Simulation summary

r²SCAN predicts that Hf7Ir [I4/mmm, #139] has a frequency of the lowest Γ-point optical mode (negative values denote imaginary frequencies) of 58.09 cm^-1.
r²SCAN gives CoNi4Zn5 [P4/mmm, #123] an optical dielectric constant (real part, 633 nm) of -7.8 and an imaginary part of the dielectric constant at a wavelength of 633 nm of 15.
r²SCAN+rVV10 predicts that Te2SO7 (010) [Pmn21] on FeF2 (001) [P42/mnm] has an ideal work of separation of 0.32 J/m², a shortest distance across the interface of 2.07 Å and a dipole-induced potential shift at the interface of 1.11 eV.
r²SCAN predicts that CaZn7O12 [Im-3, #204] has a unit-cell parameter a of 7.432 Å, a ρ_calc of 5.580 g/cm³, a mean nearest-neighbour distance of 1.955 Å, a minimum distance from Zn to its nearest neighbors of 1.897 Å and a largest Zn–ligand distance in the first coordination shell of 1.999 Å.
r²SCAN+rVV10 with HSE06 band edges gives Nb2O5 (100) [C2/c]/LaAlO3 (0001) [R-3c] a VBO (Nb2O5 relative to LaAlO3) of 0.76 eV and a CBO (Nb2O5 relative to LaAlO3) of -0.37 eV.
r²SCAN predicts that La5Ni2Al3 [Cmcm, #63] has a width of the photon-energy range with indefinite permittivity of 0.00 eV, a C* (CIE L*C*h) of 5, a color coordinate L* of 81, an a* (CIE 1976 L*a*b*) of -4, a b* (yellowness/blueness) of 3 and a lowest plasma energy E_p over electric-field directions of 1.76 eV.
r²SCAN+rVV10 gives Ba6TeSe5 [C2/m, #12] a formation energy of -2.34 eV per atom.
r²SCAN gives Sc2TiNiIr2Al3 [Amm2] (remark: metallic, and in good metals electrons carry most of the heat) a B/G of 2.45, a v_l of 5.45 km s⁻¹, a transverse wave speed c_T of 2.80 km s⁻¹, an average sound velocity of 3.14 km s⁻¹, a Debye temperature (Θ_D) of 372 K and a minimum lattice thermal conductivity of 0.98 W/m·K.
r²SCAN gives γ-Na2BeF4 (evaluated at temperature T = 300 K) a phononic part of the thermal conductivity for heat flow along the crystallographic a axis of 1.9 W/m·K, a κ_L,b of 2.8 W/m·K and a κ_lat (c axis) of 3.1 W/m·K.
r²SCAN predicts that YZrO2 [P4/mmm, #123] has a cell volume per atom of 12.8 Å³/atom.
r²SCAN gives the (111) surface of Cu2HgGeTe2S2 [Fmm2] (ending in half a plane of Hg over S and, on the other side, ending in half a plane of Hg over Te) a surface energy averaged over both terminations of 0.29 J/m² and an isotropic part of the mean tensile surface stress of -0.1 N/m.
r²SCAN gives Sc2Ni5AlB2 [P4/mbm] an unscreened plasma energy of the conduction electrons of 3.94 eV, a lowest unscreened intraband plasma energy over electric-field directions of 3.25 eV, a lowest-energy plasmon of 14.27 eV, a solar absorptance at zero transmittance of 45 %, a luminous transmittance of a 10 nm thick film of 38 % and an energy width ΔE of the hyperbolic window of 0.00 eV.